Within GFN1-xTB (tight binding), CuCl2 [P4/mmm] is found to have a volume of the unit cell of 70.51 Å³ and a number of formula units Z of 1.

Cd2ZnS3 [P3m1] was studied in DFT-r2SCAN, where its unit cell volume (Z = 2) equals 279.4 Å³ and its volume per atom equals 23.28 Å³.